First-principles data

Compound  Space group  Theory  Result
CrNaRbN2  P-1  DFT-r2SCAN  unit cell volume 157.6 Å³; number of formula units Z 2; volume per atom 15.76 Å³
NbCoRhAl  F-43m  DFT-r2SCAN  volume of the unit cell (Z = 4) 227.5 Å³
Hf2CuAs4  P-4m2  MACE-MPA-0 (machine-learned potential)  unit cell volume (7 atoms) 128.8 Å³; volume per atom 18.39 Å³
AlSr3P3  Pnma  r2SCAN+rVV10  conventional cell volume (Z = 4) 730.0 Å³
Rh2PtSn2  Cmc21  DFT-r2SCAN  unit-cell volume (20 atoms) 340.6 Å³
Zn2IrRuMg2  Pm  DFT-PBEsol  unit-cell volume (Z = 1) 87.15 Å³; volume per atom 14.52 Å³
TiCrF5  C2/c  r2SCAN+U+rVV10  conventional cell volume 374.1 Å³; number of atoms in the cell 28
Al6HfY  P-6m2  DFT-r2SCAN  conventional cell volume (8 atoms) 144.2 Å³
Al3RhZr3Ge2  P-62m  DFT-PBEsol  cell volume V 152.8 Å³; number of atoms in the cell 9
VTa2C3  Immm  PET-MAD-S 1.6 (machine-learned potential)  volume of the conventional unit cell (Z = 2) 125.1 Å³
CdMg3O4  P3m1  PET-OMAD-S (machine-learned potential)  volume of the unit cell 103.6 Å³; number of formula units Z 1
zinc arsenide  P4_2/nmc  DFT-HSE06  cell volume 205.9 Å³; number of atoms in the cell 10